Computed values

We ran r2SCAN on the inner-shell 1s electrons of O atoms in orthorhombic Sr₂CuO₃ (space group #71) (reference: IrO2, in space group 136) and found that its core-electron binding energy (CEBE) measured from the VB top is 528.46 eV, its shift in binding energy is -1.54 eV, its initial-state contribution to the core-level shift is -2.50 eV and its final-state screening contribution to the chemical shift is 0.96 eV.

We ran HSE06 on the S 2p3/2 core level of Ag2In2TeS3 (space group C2) and found that its core-electron binding energy (CEBE) measured from the VB top is 160.77 eV.

We ran HSE06 on the inner-shell 2p3/2 electrons of Zn atoms in orthorhombic Zn₂InPN₄ (space group #31) and found that its core-electron binding energy (CEBE) measured from the VB top is 1017.15 eV.

When the inner-shell 3d5/2 electrons of Ba atoms in trigonal Ba₂H₃Br (space group #164) is calculated with HSE06, the core-electron binding energy (CEBE) measured from the VB top is 775.68 eV.

We ran HSE06 on the Nb 3d5/2 core level of SnNb2O6 (space group C2/c) and found that its core-electron binding energy (CEBE) measured from the VB top is 204.58 eV.

When the As 3d5/2 core level of zinc-blende AlAs (space group F-43m) is calculated with HSE06, the core-electron binding energy (CEBE) measured from the VB top is 39.52 eV.

When the Zr 3d core level of c-Zr3N4 (space group I-43d) (reference: zirconium, in space group 194) is calculated with r2SCAN, the core-electron binding energy (CEBE) measured from the VB top is 179.79 eV, the shift in binding energy is 0.99 eV, the initial-state contribution to the core-level shift is -0.18 eV and the final-state screening contribution to the chemical shift is 1.18 eV.

When the inner-shell 2p electrons of Ga atoms in rhombohedral LaGaO₃ (space group #167) (reference: gallium, in space group 64) is calculated with r2SCAN, the core-electron binding energy (CEBE) measured from the VB top is 1115.01 eV, the shift in binding energy is -1.39 eV, the initial-state contribution to the core-level shift is -3.38 eV and the final-state screening contribution to the chemical shift is 1.99 eV.

When the P 2p core level of chalcopyrite ZnSiP2 (space group I-42d) (reference: CoP, in space group 62) is calculated with r2SCAN, the core-electron binding energy (CEBE) measured from the VB top is 128.05 eV, the shift in binding energy is -1.45 eV, the initial-state contribution to the core-level shift is -2.07 eV and the final-state screening contribution to the chemical shift is 0.62 eV.

When the inner-shell 3d5/2 electrons of Sr atoms in monoclinic Sr₂Ti₃O₈ (space group #12) is calculated with HSE06, the core-electron binding energy (CEBE) measured from the VB top is 128.88 eV.

When the inner-shell 3d5/2 electrons of Sr atoms in tetragonal SrAg₂V₄O₁₂ (space group #125) is calculated with HSE06, the core-electron binding energy (CEBE) measured from the VB top is 129.66 eV.

We ran HSE06 on the Ta 4f7/2 core level of SrBi2Ta2O9 (space group I4/mmm) and found that its core-electron binding energy (CEBE) measured from the VB top is 22.66 eV.

When the inner-shell 1s electrons of F atoms in cubic ZrVF₆ (space group #225) is calculated with HSE06, the core-electron binding energy (CEBE) measured from the VB top is 684.70 eV.

We ran HSE06 on the inner-shell 1s electrons of O atoms in hexagonal BiTa₇O₁₉ (space group #188) and found that its core-electron binding energy (CEBE) measured from the VB top is 526.76 eV.

When the Si 2p core level of GeSi3O8 (space group P3221) (reference: silicon, in space group 227) is calculated with r2SCAN, the core-electron binding energy (CEBE) measured from the VB top is 99.74 eV, the shift in binding energy is 0.95 eV, the initial-state contribution to the core-level shift is -1.66 eV and the final-state screening contribution to the chemical shift is 2.61 eV.

When the inner-shell 4f electrons of Hf atoms in ordered Hf₀.₅Zr₀.₅O₂ (space group #115) (reference: hafnium, in space group 194) is calculated with r2SCAN, the core-electron binding energy (CEBE) measured from the VB top is 14.17 eV, the shift in binding energy is -0.03 eV, the initial-state contribution to the core-level shift is -1.91 eV and the final-state screening contribution to the chemical shift is 1.88 eV.